Calculated properties

[DFT-r2SCAN] Gd2TiO5 in P21/c: vibrational Helmholtz free energy at 50 K = 62 meV per atom, vibrational Helmholtz free energy at 100 K = 60 meV per atom, vibrational Helmholtz free energy at 200 K = 49 meV per atom, vibrational Helmholtz free energy at 298 K = 31 meV per atom, vibrational Helmholtz free energy at 600 K = -63 meV per atom, vibrational Helmholtz free energy at 1000 K = -243 meV per atom
[r²SCAN+rVV10] CuAu-type CuInTe₂: vibrational Helmholtz free energy at 50 K = 20 meV per atom, vibrational Helmholtz free energy at 100 K = 13 meV per atom, vibrational Helmholtz free energy at 200 K = -14 meV per atom, vibrational Helmholtz free energy at 298 K = -54 meV per atom, vibrational Helmholtz free energy at 600 K = -218 meV per atom, vibrational Helmholtz free energy at 1000 K = -496 meV per atom